Calculated properties

According to r2SCAN+rVV10, Cs₃KSb₂O₅ (space group Cm, No. 8) has a volume of 24.6 Å³/atom. At the HSE06 hybrid DFT level, the 2p3/2 core orbital of gallium in ScMgPdGa (space group F4̄3m, No. 216) shows a binding energy from the Fermi level of 1113.15 eV. According to MACE-MPA-0 (machine-learned potential), RbKO₆ (space group C2/m, No. 12) (remark: doubtful: it relaxed to a cell whose proportions differ from the given one's by over 8%) has a lowest optical phonon at the zone centre (negative if imaginary) of -46.28 cm⁻¹. According to r2SCAN + spin-orbit coupling, Sr4MnTi3O12 (space group Im-3m) has a magnetic anisotropy constant of 0.0031 MJ/m³ and a magnetic anisotropy energy of 0.0046 meV per magnetic atom. According to r2SCAN meta-GGA, Hf4Sb2AsP (space group P-3m1) has a states at Fermi level with spin-orbit coupling of 0.22 per eV per atom. According to PBE0, europium(III) tungstate (space group C2/c, No. 15) has a calculated band gap of 4.09 eV. According to r2SCAN meta-GGA, CZSiS(0 1 0) surface (space group Pmn2₁, No. 31) (outermost layer Cu₂S₂, subsurface SiS) has an outer atoms move out from slab middle (Cu) of -0.52 Å and an outer atoms move out from slab middle (S) of 0.09 Å. At the r2SCAN+rVV10 level, La2InBi5 (space group Cmmm) shows a unscreened plasma energy of free electrons of 4.68 eV, a least unscreened plasma energy over polarisations of 4.27 eV, a lowest plasmon of 12.95 eV, a plasmonic quality −ε1/ε2 at 633 nm of 0.43, a sunlight absorbed by an opaque piece of 29 % and a daylight through a 10 nm film of 20 %. At the GGA-PBEsol level, RbNa₂CuS₂ (space group I4/mmm, No. 139) (remark: without LO-TO splitting) shows a top optical phonon of 434 cm-1. At the HSE06 hybrid DFT level, CuHfSnS4 (space group Imma) shows a calculated band gap with spin-orbit coupling of 0.00 eV. At the r2SCAN + spin-orbit coupling level, Fe2Ni8Al (space group C2/m) shows a spin magnetisation of 0.99 T. According to PET-OMat-S+D3(BJ) (machine-learned potential), HgMg₃Se₃Te (space group P3m1, No. 156) (under biaxial strain of -1.2% in the (112̄0) plane) has a lowest optical phonon at the zone centre (negative if imaginary) of 18.75 cm⁻¹. According to r2SCAN+rVV10 with HSE06 band edges, monolayer WS2 on NbC(100) (remark: this method failed a lab check: a barrier's change between two contacts, against spectra) has an electron barrier of 0.217 eV and a hole barrier of 1.849 eV. At the r2SCAN meta-GGA level, LTP (space group R3̄c, No. 167) shows a bulk over shear modulus of 1.66, a longitudinal sound speed of 7.93 km/s, a transverse sound speed of 4.59 km/s, a mean sound speed of 5.09 km/s, a Debye temperature of 659 K and a minimum lattice thermal conductivity of 1.8 W/(m K). At the DD-RSH-CAM level, interstitial Zn in α-quartz SiO2 (space group P3221) (remark: further charges may be stable) shows a zero phonon line (hole capture at charge +1) of 6.81 eV, a relaxation energy (hole capture at charge +1) of 2.18 eV, an emission peak if radiative (hole capture at charge +1) of 4.63 eV and an emission width at 300 K (hole capture at charge +1) of 0.96 eV. According to PET-MAD-S 1.6 (machine-learned potential), InAl4P3As2 (space group I-4m2) has a volume of 22.4 Å³/atom. At the SevenNet-l3i5 (machine-learned potential) level, TiNiCuAl (space group P6̄m2, No. 187) shows an elastic constant C44 of 31.30 GPa, a Poisson's ratio (Hill average) of 0.362, a longitudinal speed of sound in a polycrystal of 5.609 km/s, a transverse speed of sound in a polycrystal of 2.606 km/s and an elastic Debye temperature of 364.5 K. According to SevenNet-l3i5 (machine-learned potential), Au₇Ni₂ (space group P3̄1m, No. 162) has a volume of 17.0 Å³/atom. According to r2SCAN with HSE06 band edges, interstitial O in SrZr(PO4)2 (space group P-1) (in the growth that favours it most) has a formation energy with Fermi level at valence band top (charge +1) of 1.42 eV, a formation energy with Fermi level at valence band top (charge 0) of 3.07 eV, a formation energy with Fermi level at valence band top (charge -1) of 6.58 eV and a formation energy with Fermi level at valence band top (charge -2) of 9.58 eV. At the r2SCAN meta-GGA level, Li4Si2TeSe4S (space group Cm) shows a mean electron mass of 0.62 m_e. At the HSE06 hybrid DFT level, aluminium arsenite (space group Pnma, No. 62) shows a volume of 9.8 Å³/atom. According to r2SCAN+rVV10, RbErZnS₃ (space group Cmcm, No. 63) has a mean Bader charge (Rb) of 0.83 e, a mean Bader charge (Er) of 1.97 e, a mean Bader charge (Zn) of 0.85 e and a mean Bader charge (S) of -1.22 e. According to r2SCAN and PBEsol+U, BaPr₂MnS₅ (space group I4/mcm, No. 140) has a highest polar longitudinal frequency of 403 cm-1. At the r2SCAN meta-GGA level, RhGaSn (space group F4̄3m, No. 216) shows a states at the Fermi level per eV per atom of its element (Rh 4d) of 0.51, a states at the Fermi level per eV per atom of its element (Ga 4s) of 0.12, a states at the Fermi level per eV per atom of its element (Ga 4p) of 0.33, a states at the Fermi level per eV per atom of its element (Sn 5s) of 0.094 and a states at the Fermi level per eV per atom of its element (Sn 5p) of 0.37.